Calculated properties

* Tm6ReO12 [R-3, no. 148], at a temperature of 600 K: r2SCAN meta-GGA constant-volume heat capacity 3.04 MJ/(m³ K)
* Y3BiO6 [R-3], at 300 K: r2SCAN meta-GGA constant-volume heat capacity 2.23 MJ/(m³ K), cubic force at classical thermal amplitudes (% of harmonic) 15
* Pd(BF4)F [P4/n, no. 85], at a temperature of 300 K: r2SCAN meta-GGA constant-volume heat capacity 2.43 MJ/(m³ K)
* alpha-Cu2P2O7 [C2/c, no. 15], at a temperature of 300 K: r2SCAN meta-GGA constant-volume heat capacity 2.45 MJ/(m³ K)